Simulation summary

Ba2Mg2PbGe in Imma / PET-OMAD-S (machine-learned potential) / cell volume V (Z = 4) 733.1 Å³
cubic Nb<sub>3</sub>Te<sub>4</sub> in Pm-3m / PBEsol / cell volume V (7 atoms) 171.8 Å³ / volume per atom 24.55 Å³
monoclinic C<sub>2</sub>HgN<sub>2</sub>Se<sub>2</sub> in P2<sub>1</sub>/c / r²SCAN+D3(BJ) / cell volume V 297.5 Å³ / number of formula units Z 2
orthorhombic Ni<sub>2</sub>CuKO<sub>6</sub> in Cmcm / r2SCAN / cell volume V 526.8 Å³ / number of formula units Z 4 / volume per atom 13.17 Å³
HgTaNi2 in P4/mmm / SevenNet-l3i5 (machine-learned potential) / cell volume V 61.26 Å³ / number of atoms in the cell 4
hexagonal Mg<sub>4</sub>Se<sub>3</sub>S in P6<sub>3</sub>mc / PET-OMat-S (machine-learned potential) / cell volume V 414.7 Å³ / number of formula units Z 2 / volume per atom 25.92 Å³
orthorhombic CdCa<sub>2</sub>PSb in Cmc2<sub>1</sub> / PBEsol / cell volume V (Z = 4) 519.9 Å³
trigonal B<sub>8</sub>NAs<sub>4</sub>Sb<sub>3</sub> in P3m1 / PBEsol / cell volume V (Z = 1) 229.7 Å³ / volume per atom 14.36 Å³